Computed values

crystal, symmetry, theory, mean LO phonon frequency ωLO [meV]
NiAs-type MgTe, -, r²SCAN+rVV10 and r²SCAN, 33
monoclinic NbBr4, C2/m, r²SCAN+rVV10 and r²SCAN, 22
trigonal WSeS, P-3m1, r²SCAN+rVV10 and r²SCAN, 33
monoclinic Ge3As2P, C2/m, r²SCAN+rVV10 and r²SCAN, 30
Sc2WO6, P42/mnm, r²SCAN, 86
orthorhombic NiMg2O4, Imma, r²SCAN+U, 70
Ca(NH2)2, P21/c, r²SCAN, 56
tetragonal MgSb2O4, P42/mbc, r²SCAN, 56
trigonal SnB2O3F2, P31m, r²SCAN, 57
Li6WN4, P42/nmc, r²SCAN, 83
tetragonal Ga2SrTe4, I422, r²SCAN+rVV10 and r²SCAN, 20
rhombohedral InBi3Se6, R3m, r²SCAN+rVV10 and r²SCAN, 18
Ca2Si5N8, Cc, r²SCAN, 70